formula & space group & expt. & method & remark & formation energy [eV/atom] \\
\hline
Sr2Pd4InSn & P-3m1 & - & r2SCAN & - & -0.71 \\
Cs2GaP3O10 & P21/c, No. 14 & - & r2SCAN & - & -2.42 \\
HfFeB4 & Cmmm, No. 65 & - & r2SCAN & - & -0.61 \\
Mg4AuCu & I422, No. 97 & - & AM05 & - & -0.24 \\
Ca2Ag2ZrSe4S & Cm & - & SevenNet-0 (machine-learned potential) & - & -1.20 \\
Co5Sn7 & I4mm, No. 107 & - & r2SCAN & - & 0.08 \\
trigonal Fe3B7O13I boracite & - & - & r2SCAN+U & - & -2.34 \\
LuZn3N3 & P63/mmc & - & r2SCAN & - & -0.65 \\
Pd5CuSb & P4/mmm, No. 123 & - & r2SCAN & - & -0.23 \\
FeBeSi & I4mm & - & r2SCAN & - & -0.25 \\
CuMgAlSe3 & Cm, No. 8 & - & SG4 & - & -0.73 \\
Pd2CuAl & P4/mmm, No. 123 & - & r2SCAN & - & -0.62 \\
Mn5Si3-type Zr5Si3 & P63/mcm, No. 193 & formation enthalpy -146.7 kcal/mol (298 K) & vdW-DF2 & - & -0.60 \\
CrTaO4F3 & Cc, No. 9 & - & r2SCAN & - & -2.61 \\
LaNi5P2 & Immm & - & r2SCAN & - & -0.70 \\
Mg3Sc4Ru & P4/mmm, No. 123 & - & PBEsol & - & -0.20 \\
Mg2CdO3 & P-6m2, No. 187 & - & PBEsol & - & -2.09 \\
LiLaSb2 & P4/nmm, No. 129 & - & r2SCAN & - & -1.06 \\
TiAg3 & P63/mmc, No. 194 & - & LAK & doubtful: it includes the strain energy of another functional's geometry & 0.31 \\
1:2 ordered perovskite barium zinc tantalate & - & - & r2SCAN & - & -3.11 \\
In4Bi2Se9 & P-1, No. 2 & - & r2SCAN+rVV10 & doubtful: it includes the strain energy of another functional's geometry & -0.58 \\
Ba2IrPt3Ge4 & P-4m2 & - & r2SCAN & - & -0.74 \\
NpOsSi & Pnma & - & r2SCAN & - & -0.63 \\
VCr2Ru & F-43m, No. 216 & - & r2SCAN & - & -0.07 \\
Sc4C3 & I-43d, No. 220 & - & r2SCAN & - & -0.64 \\
Lu5RhAu9 & I4mm, No. 107 & - & r2SCAN & - & -0.87 \\
Li2AlGaS3Se & P1, No. 1 & - & r2SCAN+D3(BJ)-ATM & - & -1.33 \\
AsTeS2 & P1, No. 1 & - & r2SCAN & - & -0.06 \\
NbSe4 & P4/mcc & - & r2SCAN & - & -0.60 \\
Ir2Si & Fm-3m & - & RPA@PBEsol & doubtful: it includes the strain energy of another functional's geometry & -0.39 \\
MoCr5 & Cmmm & - & r2SCAN & - & 0.08 \\
antiperovskite Ti3AlC & - & - & HSE06 & doubtful: it includes the strain energy of another functional's geometry & -0.69 \\